Simulation summary

sodium fluorotitanate (No. 150) by r2SCAN+rVV10 => total spin moment 0.00 μB per formula unit
Ru₅ZnSi₄ (No. 123) by r2SCAN => total magnetic moment 0.00 μB/formula unit
BaThN₂ (No. 166) by r2SCAN => total magnetic moment 0.00 μB/formula unit
Ca2MnBiO6 (C2/m) by TASK (remark: other calculations of this phase find no net moment) => net moment 3.55 μB/formula unit
KTlNi₂Cl₆ (No. 225) by r2SCAN+rVV10 => magnetic moment 0.00 μB/formula unit
In₂Ge₃Bi₂ (No. 58) by r2SCAN+rVV10 => total spin moment 0.00 μB/formula unit
iridium dioxide (No. 136) by r2SCAN => magnetic moment per formula unit 0.00 μB
V₃AsP (No. 83) by PBE (remark: another spin order may be lower) => net moment 0.67 μB per formula unit
Zr₃Ni₄Ge₂Te₂ (No. 121) by r2SCAN => net moment 0.00 μB/formula unit
Cu₂RhIrRe₂S₈ (No. 82) by HSE06 => total spin moment per formula unit 0.00 μB
Li₂LuCu₂Si₂ (No. 166) by r2SCAN => magnetic moment 0.00 μB per formula unit
Li₂Ba₃Zr(PO₄)₄ (No. 2) by r2SCAN => total magnetic moment 0.00 μB/formula unit